DFT results

Calculations on TaTiSi (space group No. 69) with a learned potential, harmonic, at constant volume, without any electrons' part, on a structure that the potential relaxed and DFT didn't yield a MLIP harmonic C$_V$(298 K) of 65.7 J/(mol K).